Computed values

Within SevenNet-l3i5 (machine-learned potential), Hf3SnO8 [I-42m] is found to have a conventional cell volume (Z = 2) of 275.6 Å³.

ZrSi2C3 [Imm2, no. 44] was studied in PBE0-1/3, where its unit cell volume (Z = 2) equals 144.0 Å³.

Within MACE-MPA-0 (machine-learned potential), AlIn3NP2As [Pm, no. 6] is found to have a conventional cell volume (8 atoms) of 175.7 Å³ and a volume per atom of 21.97 Å³.

ZrTiVSe6 [Cm, no. 8] was studied in HSE06+D3(BJ), where its unit-cell volume equals 390.1 Å³, its number of formula units Z equals 2 and its volume per atom equals 21.67 Å³.

Within WC, RbK2ReO4 [I-4, no. 82] is found to have a volume of the unit cell of 309.0 Å³ and a number of formula units Z of 2.

C14H20AgF12N2O2 [P2/c, no. 13] was studied in rVV10, where its volume of the conventional unit cell (Z = 2) equals 971.4 Å³.

Ti8Co3Cu5 [P4mm] was studied in DFT-PBEsol, where its unit-cell volume equals 214.8 Å³, its number of atoms in the cell equals 16 and its volume per atom equals 13.43 Å³.

InGaAl4P4As2 [C2, no. 5] was studied in DFT-PBEsol, where its volume of the conventional unit cell (24 atoms) equals 526.1 Å³ and its volume per atom equals 21.92 Å³.

Within DFT-r2SCAN, Ni5Zn [Cmmm, no. 65] is found to have a cell volume (12 atoms) of 130.1 Å³ and a volume per atom of 10.84 Å³.

rock-salt hafnium mononitride was studied in DFT-PBE, where its unit cell volume (8 atoms) equals 93.21 Å³ and its volume per atom equals 11.65 Å³.

CoIn2 [Fddd] was studied in PET-OMat-S (machine-learned potential), where its unit cell volume equals 895.7 Å³ and its number of formula units Z equals 16.

Mn3Fe2Pt [P3m1, no. 156] was studied in DFT-r2SCAN (remark: not the ground state), where its volume of the conventional unit cell equals 85.73 Å³ and its number of atoms in the cell equals 6.

Within rev-vdW-DF2, SrIn2I4 [C2/m] is found to have a cell volume of 589.7 Å³ and a number of formula units Z of 2.

Within DFT-r2SCAN, IrAl2 [Fm-3m, no. 225] is found to have a conventional cell volume (12 atoms) of 200.4 Å³.

Within PET-OMAD-S (machine-learned potential), NiAl2 [Cmcm, no. 63] is found to have a volume of the unit cell (12 atoms) of 157.2 Å³.

BaInAs [P3m1, no. 156] was studied in r2SCAN+rVV10, where its unit-cell volume (Z = 1) equals 97.23 Å³ and its volume per atom equals 32.41 Å³.

Within DFT-HSE06, Mg2CdZnO4 [I-42m, no. 121] is found to have a volume of the conventional unit cell of 205.4 Å³ and a number of atoms in the cell of 16.

Within DFT-r2SCAN, Sc2MgAu [P4/mmm, no. 123] is found to have a unit cell volume of 83.72 Å³, a number of atoms in the cell of 4 and a volume per atom of 20.93 Å³.

Within DFT-PBEsol, Zr4ZnCdN [P-1] is found to have a unit cell volume of 253.4 Å³ and a number of atoms in the cell of 14.

Within SevenNet-l3i5 (machine-learned potential), Sr2ZrTiO6 [P4/mmm, no. 123] is found to have a unit cell volume of 136.0 Å³ and a number of formula units Z of 1.

Within PET-OMAD-S (machine-learned potential), YBiO2S [P3m1, no. 156] is found to have a cell volume (5 atoms) of 85.31 Å³.

Within r2SCAN+rVV10, Dy2MgTiO6 [P2_1/c, no. 14] is found to have a cell volume V of 222.6 Å³, a number of atoms in the cell of 20 and a volume per atom of 11.13 Å³.

GaAl4As3Sb2 [R3m, no. 160] was studied in PET-OMat-S (machine-learned potential), where its conventional cell volume (hexagonal axes, 30 atoms) equals 787.1 Å³.

Y4CoRh [C2/c, no. 15] was studied in DFT-r2SCAN, where its cell volume equals 598.1 Å³ and its number of atoms in the cell equals 24.